r²SCAN predicts that Au2Ag2Sr7 (Imm2, no. 44) has an incompressibility of 24 GPa.
HSE06 predicts that Ba3Bi2P4O16 (C2/c, no. 15) has a computed bandgap energy of 5.54 eV.
r²SCAN predicts that SnGa4Pd3Sr2 (P-4m2, no. 115) has a plasma energy of 4.58 eV, an rms electron group velocity at E_F of 5.92 ×10⁵ m/s, a ρλ of 14.3 ×10⁻¹⁶ Ω m², a lowest free-carrier plasma energy of 2.33 eV, a highest plasma frequency ω_p in any direction of 5.37 eV and a resistivity–mean free path product along the best axis of 10.4 ×10⁻¹⁶ Ω m².
r²SCAN gives RuGaCa2O6 (P21/c, no. 14) a 2p orbital population per O atom (occupied states) of 5.0 and an occupied O 2p band center relative to the valence band maximum of -2.91 eV.